formula  symmetry  system  functional  remark  result
tetragonal Ge4 Ni15 Zr1  P4/mmm  -  r²SCAN  -  resistivity × MFP, worst axis 46.1 ×10⁻¹⁶ Ω m²
AgLaOS(102)/Cu2S(101) interface  -  -  r2SCAN+rVV10  -  work of interfacial separation 1.04 J/m²; minimum interfacial distance 1.96 Å; interface dipole potential step ΔV -0.385 eV
Ga2TeSe  Pnma  sheet, 2 layers  r2SCAN+D3(BJ)  -  orientationally averaged effective hole mass (harmonic average) 1.996 m_0
orthorhombic Mg1 O6 Pd1 Pt2  Cmmm  oxygen vacancy, site 8p at 0.21 0.37 0  r2SCAN with HSE06 band edges  further charges may be stable  (0/1−) CTL above the VBM 1.35 eV; (0/1−) CTL below the CBM 0.82 eV